First-principles data

compound & symmetry & case & functional & remark & result \\
\hline
Bi3 Cs1 Mg4 & P4/mmm & - & DFT (r2SCAN) & - & directional harmonic mean hole mass ⟨1/m$_{h}$*⟩⁻¹ 0.737 m₀ \\
Lu4N2S2Se & C2/m & - & DFT (r2SCAN) & - & directional harmonic mean hole mass ⟨1/m$_{h}$*⟩⁻¹ 0.564 m₀ \\
Cl6 Na2 Pb1 Sr1 & R3 & - & mBJ & doubtful & directional harmonic mean hole mass ⟨1/m$_{h}$*⟩⁻¹ 6.293 m₀ \\
Cs2LaScCd2S6 & C2/m & 1 + 1 superlattice & SOGGA & - & directional harmonic mean hole mass ⟨1/m$_{h}$*⟩⁻¹ 1.003 m₀; optical transition energy (median) 5.470 eV \\
Al1 In1 Sr1 Te4 & P4/nbm & - & DFT-PBEsol & - & directional harmonic mean hole mass ⟨1/m$_{h}$*⟩⁻¹ 0.545 m₀; Hill-averaged shear modulus G$_{H}$ 14.77 GPa; E$_{Hill}$ 37.05 GPa; elastic constant C$_{11}$ 39.50 GPa; elastic constant C$_{12}$ 17.16 GPa \\
Cs4Pb2Cl4IBr3 & Amm2 & - & DFT (r2SCAN) & - & directional harmonic mean hole mass ⟨1/m$_{h}$*⟩⁻¹ 0.444 m₀; formation energy referenced to the I4/mmm phases of Cs$_{2}$PbCl$_{2}$Br$_{2}$ and Cs$_{2}$PbCl$_{2}$I$_{2}$ 2.033 meV/atom \\
Cd3 Mg1 S2 Te2 & R3m & - & rMS-RPBEl & - & directional harmonic mean hole mass ⟨1/m$_{h}$*⟩⁻¹ 0.290 m₀ \\
Ag3 K1 Na2 O6 & C2/m & - & DFT-PBEsol & - & directional harmonic mean hole mass ⟨1/m$_{h}$*⟩⁻¹ 1.750 m₀ \\
MnTiF6 & P-1 & -3% biaxial strain in the (010) plane & BLYP & doubtful & directional harmonic mean hole mass ⟨1/m$_{h}$*⟩⁻¹ 1.792 m₀ \\
C$_{16}$H$_{6}$S$_{6}$ & C2/c & at 3 GPa & EV93 & - & directional harmonic mean hole mass ⟨1/m$_{h}$*⟩⁻¹ 1.127 m₀ \\
As4 Ba4 Hg1 Zn3 & P1 & - & DFT (r2SCAN) & doubtful & directional harmonic mean hole mass ⟨1/m$_{h}$*⟩⁻¹ 0.860 m₀ \\
Mo2 O8 Pb1 Sn1 & P2$_{1}$ & - & GAM & - & directional harmonic mean hole mass ⟨1/m$_{h}$*⟩⁻¹ 2.602 m₀; formation energy referenced to the P213 phases of MoSnO$_{4}$ and MoPbO$_{4}$ -1.161 meV/atom \\